Computed values

1. 1T-ZrTe2: r2SCAN density 5.89 g/cm³, energy above competing phases -86 meV/atom, cohesive energy 4.48 eV/atom, states at Fermi level 0.14 per eV per atom; vs observed: density = 6.38 g/cm³, cohesive energy = 4.58 eV per atom (heats of formation)
2. hexagonal Li3PdH3 (space group No. 176): r2SCAN density 2.53 g/cm³, energy above competing phases 70 meV/atom, cohesive energy 2.66 eV/atom